Computed values

| crystal | space group | method | result |
|---|---|---|---|
| orthorhombic Ba₂AgInTe₅ | Cmc2₁ | r2SCAN+rVV10 | field gradient Vzz (Ag) 10.3 ×10²¹ V/m²; field gradient's asymmetry (Ag) 0.21; field gradient Vzz (In) -3.53 ×10²¹ V/m²; field gradient's asymmetry (In) 0.67; quadrupole coupling size (In) 65.9 MHz; highest NQR line (In) 10.6 MHz |
| tetragonal ordered W₂.₅Mo₀.₅Al | P4̄m2 | PET-OMAD-S (machine-learned potential) | volume 15 Å³ per atom |